Simulation summary

According to r²SCAN, RhUS3 (Pnma) has a states at Fermi level with spin-orbit coupling of 0.45 per eV per atom.
According to r²SCAN, HfPtGa2 (Cmcm) has a states at Fermi level with spin-orbit coupling of 0.30 per eV per atom.
At the r²SCAN level, Ru2InSn (Fm-3m) shows a states at Fermi level with spin-orbit coupling of 0.32 per eV per atom.
According to r²SCAN, YbFe2 (P6_3/mmc) has a states at Fermi level with spin-orbit coupling of 1.71 per eV per atom.
According to r2SCAN+rVV10, Rb2IrCl6 (Fm-3m) has a states at Fermi level with spin-orbit coupling of 0.26 per eV per atom and a cohesive energy with spin-orbit coupling of 3.34 eV/atom.
According to r²SCAN, Ti4Ir3Zn (Fmmm) has a states at Fermi level with spin-orbit coupling of 0.81 per eV per atom and a cohesive energy with spin-orbit coupling of 5.66 eV/atom.
At the r²SCAN level, Ce2PuZrN4 (P2/m) shows a states at Fermi level with spin-orbit coupling of 0.65 per eV per atom.
According to r²SCAN, Y2Pd3AuAl4 (P-4m2) has a states at Fermi level with spin-orbit coupling of 0.59 per eV per atom.
At the r²SCAN level, Ba2ScMg3Sn4 (P-4m2) shows a states at Fermi level with spin-orbit coupling of 0.29 per eV per atom.
At the r²SCAN level, BiRh2Se2 (P2_1/m) shows a states at Fermi level with spin-orbit coupling of 0.45 per eV per atom.
At the r²SCAN level, LaRh3Sb2 (C2/m) shows a states at Fermi level with spin-orbit coupling of 0.32 per eV per atom.
According to r²SCAN, PtAl6Ge2 (P-62m) has a states at Fermi level with spin-orbit coupling of 0.31 per eV per atom.
At the r²SCAN level, Hf4Ir2In5 (P2/m) shows a states at Fermi level with spin-orbit coupling of 0.36 per eV per atom.
According to r²SCAN, NbIrIn (P-62m) has a states at Fermi level with spin-orbit coupling of 0.42 per eV per atom.
At the r²SCAN level, iron diantimonide (Pnnm) shows a states at Fermi level with spin-orbit coupling of 0.18 per eV per atom.
At the r2SCAN+U level, MnPtO4 (Cmmm) shows a states at Fermi level with spin-orbit coupling of 0.19 per eV per atom.